First-principles data

With r²SCAN, we obtain for MgNbO<sub>9</sub>Ra<sub>3</sub>Ta in P3m1, #156 a calculated band gap of 3.56 eV.
In the lab, unstrained InP (phase not stated) shows a band gap of 1.42 eV (direct, at low temperature). Calculations on rock-salt InP (+2.4% uniaxial strain along [110], other dimensions held) with GAM yield a calculated band gap of 0.00 eV.
Calculations on BiIn<sub>2</sub>O<sub>6</sub>Zn in R3, #146 with HSE06 yield a calculated band gap of 0.78 eV.
Measurements on BaGe2 (orthorhombic, Pnma) find a band gap of 1.0 eV. Calculations on ThSi2-type BaGe<sub>2</sub> in I4<sub>1</sub>/amd, #141 (on the r2SCAN structure) with HISS yield a calculated band gap of 0.00 eV.
With DD-r2SCANH, we obtain for F<sub>2</sub>SeTh in Pmmn, #59 a calculated band gap of 3.83 eV.
Calculations on a random substitutional alloy of CuIn<sub>x</sub>Sc<sub>1−x</sub>O<sub>2</sub> (x = 0.367) in R-3m, #166 with HSE06 yield a calculated band gap of 2.94 eV.
Calculations on Al<sub>2</sub>B<sub>3</sub>N<sub>5</sub> in Imm2, #44 (at 3 GPa) with LDA yield a calculated band gap of 3.05 eV.
With HSE12s, we obtain for the (10-11) surface of Mg<sub>2</sub>O<sub>8</sub>P<sub>2</sub>Sr in P-3, #147 (11.8 Å film) a calculated band gap of 6.29 eV.
Measurements on Xe (solid, Fm-3m) at ambient pressure find a band gap of 9.3 eV (55 K). Calculations on Xe in Fm-3m, #225 (at 2 GPa) with TASK yield a calculated band gap of 9.57 eV.
With LDA, we obtain for LaCuN3 in R-3m a calculated band gap of 0.00 eV.
With HSE06, we obtain for GeLaMn<sub>2</sub>N in Cmcm, #63 a calculated band gap of 0.00 eV.
Calculations on Cr(C<sub>3</sub>H<sub>6</sub>O)<sub>2</sub>(SCN)<sub>2</sub> in P-1, #2 with HSE06 yield a calculated band gap of 2.58 eV.
With OFR2, we obtain for MgSe<sub>3</sub>Zn<sub>2</sub> in P31m, #157 a calculated band gap of 1.85 eV.
Calculations on the (001) surface of RbSb2Se4 in P-1 (9.3 Å film) with HSE06 yield a calculated band gap of 2.40 eV.
Calculations on ScBiTe3 in P-1 with r²SCAN yield a calculated band gap of 1.13 eV.
With HSE12s, we obtain for SrCaHg2Sn2 in P3m1 a calculated band gap of 0.00 eV.
With HSE06, we obtain for FeNiPt in Amm2, #38 a calculated band gap of 0.00 eV.
With HSE06, we obtain for ordered In<sub>0.75</sub>Ga<sub>0.25</sub>Sb in P-43m, #215 a calculated band gap of 0.40 eV.
With r²SCAN, we obtain for hexagonal Ir₃MnY₂ in P6₃/mmc a calculated band gap of 0.00 eV.
Calculations on AlFeSi<sub>2</sub> in Cmcm, #63 (+4.5% uniaxial strain along [001]) with HSE06 yield a calculated band gap of 0.00 eV.
With PBEsol with ACBN0's U's, we obtain for Li<sub>2</sub>MoO<sub>6</sub>Te in P2<sub>1</sub>/c, #14 (on the r2SCAN structure) a calculated band gap of 3.11 eV.
Calculations on YAu7Al5 in Imm2 with r²SCAN yield a calculated band gap of 0.00 eV.
With GW (G0W0@r2SCAN), we obtain for AsMgPSi in I2<sub>1</sub>2<sub>1</sub>2<sub>1</sub>, #24 a calculated band gap of 2.24 eV.
With HSE06, we obtain for Au<sub>4</sub>Cu<sub>4</sub>Pd<sub>3</sub> in Immm, #71 a calculated band gap of 0.00 eV.